DFT results

[DFT-PBEsol] vanadium disulfide (space group P4₂/mnm): unit cell volume = 100.1 Å³, number of atoms in the cell = 6
[SevenNet-0 (machine-learned potential)] CoNi3Ge2Si2 (space group Pm): unit cell volume (Z = 1) = 102.0 Å³
[DFT (LDA)] Cs₂PbCdBr₆ (space group Pmm2): unit cell volume = 348.8 Å³, number of atoms in the cell = 10
[MEAM (force field)] Fe2Co3 (space group I4/mmm): unit cell volume (10 atoms) = 115.3 Å³
[rVV10] AgHS (space group Aem2): unit cell volume = 225.6 Å³, number of formula units Z = 4
[DFT-HSE06] Pd₆GeSi₂ (space group P6̄2m): unit cell volume (9 atoms) = 129.0 Å³
[MACE-MPA-0 (machine-learned potential)] strontium orthostannate (space group Pbam): unit cell volume = 214.5 Å³, number of atoms in the cell = 14, volume per atom = 15.32 Å³
[SevenNet-l3i5 (machine-learned potential)] NaRuF6 (space group R-3) (remark: doubtful: it relaxed to a cell whose proportions differ from the given one's by over 8%): unit cell volume (hexagonal axes) = 409.6 Å³, number of formula units Z = 3
[DFT (LDA)] Zr₃Co₂RuSb₃ (space group I4̄m2): unit cell volume (Z = 2) = 334.8 Å³
[HSE06+D3] magnesium telluride (space group R3̄m): unit cell volume (hexagonal axes, Z = 6) = 395.1 Å³
[DFT-r2SCAN] Ca₄SSe₃ (space group Cmmm): unit cell volume = 407.6 Å³, number of formula units Z = 2
[MACE-MPA-0 (machine-learned potential)] Li₂Mg₄Ni₂Ag (space group Cm): unit cell volume (18 atoms) = 297.1 Å³, volume per atom = 16.50 Å³
[DFT-HSE06] FeGa₄ (space group P4/mmm) (remark: doubtful): unit cell volume = 88.77 Å³, number of formula units Z = 1
[DFT-PBEsol] Mn₂BiSe (space group C2/m): unit cell volume (Z = 2) = 159.3 Å³
[r2SCAN+U] CuZnW₂O₈ (space group P1): unit cell volume (12 atoms) = 132.5 Å³
[SCAN] CsHgBr₃ (space group Pm3̄m): unit cell volume (Z = 1) = 174.7 Å³
[MACE-MPA-0 (machine-learned potential)] vanadium monosulfide (space group I4₁md): unit cell volume = 103.9 Å³, number of atoms in the cell = 8
[DFT-r2SCAN] IrBe₃ (space group Fm3̄m): unit cell volume = 154.9 Å³, number of atoms in the cell = 16
[DFT-PBEsol] W₄Al₃ (space group I4/mmm): unit cell volume (14 atoms) = 213.8 Å³, volume per atom = 15.27 Å³
[SG4] MgScBi (space group P4/nmm): unit cell volume = 148.8 Å³, number of formula units Z = 2
[DFT-PBEsol] MgSi (space group P2₁/m): unit cell volume (Z = 2) = 75.56 Å³, volume per atom = 18.89 Å³
[DFT-HSE06] Ta₂IrAl₅ (space group C2/m): unit cell volume = 252.3 Å³, number of formula units Z = 2, volume per atom = 15.77 Å³
[r2SCAN+rVV10] HfPt2Se5Te (space group P3m1): unit cell volume = 210.3 Å³, number of atoms in the cell = 9
[DFT-PBEsol] AuAsS (space group Pnma): unit cell volume (12 atoms) = 268.0 Å³
[r2SCAN+rVV10] PdNiIn3 (space group P3m1): unit cell volume (Z = 1) = 92.77 Å³
[DFT-PBEsol] Re₃C (space group P6̄m2): unit cell volume (Z = 1) = 48.86 Å³
[DFT-r2SCAN] LaPd₂GeSb (space group P4/nmm): unit cell volume = 210.9 Å³, number of atoms in the cell = 10
[DFT-r2SCAN] Nb₃Te₄ (space group P6₃/m): unit cell volume = 370.8 Å³, number of atoms in the cell = 14, volume per atom = 26.48 Å³
[r2SCAN+D3] SbAsO₄ (space group P2₁/m): unit cell volume = 176.9 Å³, number of atoms in the cell = 12, volume per atom = 14.74 Å³
[DFT-PBEsol] Sn₂SeTe (space group Pmc2₁): unit cell volume = 225.5 Å³, number of atoms in the cell = 8
[SevenNet-0 (machine-learned potential)] Cu₂GaAlO₄ (space group P3̄m1): unit cell volume = 86.33 Å³, number of formula units Z = 1
[PET-OMAD-S (machine-learned potential)] YZn (space group R3̄m): unit cell volume (hexagonal axes) = 131.0 Å³, number of formula units Z = 3